DFT results

1. SnPb3F4Br4 (Cm), +0.8% uniaxial strain along [010]: rVV10 longest Sn bond length in the first coordination shell 2.353 Å, average strain perpendicular to the loading direction -0.282 %